Simulation summary

| crystal | space group | case | theory | remark | result |
|---|---|---|---|---|---|
| Fe2Ni | I4/mmm | under -2% of biaxial strain in the (001) plane | r2SCAN | - | density of states within about 0.4 eV of the Fermi level 0.640 states/eV per atom; spin polarisation near the Fermi level -57.49 %; largest spin moment on one atom 2.795 μB |
| hcp Co | P6$_3$/mmc | substitutional platinum atom, 4.17% Pt doping | PBEsol | - | density of states within about 0.4 eV of the Fermi level 0.978 states/eV per atom; spin polarisation near the Fermi level -46.60 %; net spin moment of the cell 36.58 μB; largest spin moment on one atom 1.612 μB |
| WGe$_2$ | I4/mmm | bismuth on the germanium site, 1 of 18 replaced | PBEsol | doubtful: the average over energy may be far from the value at the Fermi level itself, and can even change the other way | density of states within about 0.4 eV of the Fermi level 0.289 states/eV per atom |
| Zn$_2$AuPtY$_2$ | P4mm | periodic 1/1 multilayer | PBEsol | - | density of states within about 0.4 eV of the Fermi level 0.409 states/eV per atom |
| α-AgF$_2$ | Pbca | - | rev-vdW-DF2 | - | density of states within about 0.4 eV of the Fermi level 0.573 states/eV per atom |
| Fe$_3$Mn$_3$Ge$_2$ | Amm2 | cobalt on the manganese site (site 1 of 2), 8.33% Co doping | PBE | - | density of states within about 0.4 eV of the Fermi level 0.919 states/eV per atom; spin polarisation near the Fermi level 5.60 %; net spin moment of the cell 43.13 μB; largest spin moment on one atom 2.041 μB |
| Zr$_3$C$_2$N | Immm | - | rev-vdW-DF2 | - | density of states within about 0.4 eV of the Fermi level 0.211 states/eV per atom |
| W$_3$Nb | R$\bar{3}$m | - | PW91 | - | density of states within about 0.4 eV of the Fermi level 0.427 states/eV per atom |
| Ta12Pt2AgAl | P2/m | lattice fixed to that of Mo12Pt2AgAl | PBE | - | density of states within about 0.4 eV of the Fermi level 0.847 states/eV per atom |
| RhAg | P4/mmm | - | PBEsol | - | density of states within about 0.4 eV of the Fermi level 1.292 states/eV per atom; spin polarisation near the Fermi level -22.26 %; largest spin moment on one atom 0.566 μB |
| ordered Zr$_{0.5}$Ti$_{0.5}$N | P$\bar{6}$m2 | tantalum on the zirconium site, 11.1% Ta doping | PBEsol | - | density of states within about 0.4 eV of the Fermi level 0.322 states/eV per atom |
| Y2ZnHg | Fm-3m | - | r2SCAN | doubtful: the average over energy may be far from the value at the Fermi level itself, and can even change the other way | density of states within about 0.4 eV of the Fermi level 0.759 states/eV per atom |